Calculations on Ga2CdO4 (space group Pnma, orthorhombic) with derived from HSE06 and from an estimate of the branch point (r²SCAN) yield an EBP − E_CBM (shifted) of 0.295 eV. Calculations on the (116) surface of α-Sn2Pd (terminated by Sn over 2 Sn) with r²SCAN yield a perpendicular relaxation of the outermost tin atoms away from the slab's central plane of 0.06 Å. With r²SCAN, we obtain for Sc8CP3Te3 (space group R-3m, rhombohedral) a formation energy per atom of -1.32 eV per atom. With r²SCAN, we obtain for the (110) surface of WEr4N4 (space group P4/nmm, tetragonal) an E_vac − EF of 2.74 eV.